First-principles data

With r²SCAN, we obtain for the (110) surface of cubic NiCuP6 (space group Pn-3) a ΔE_NH3* (r2SCAN) of -0.92 eV.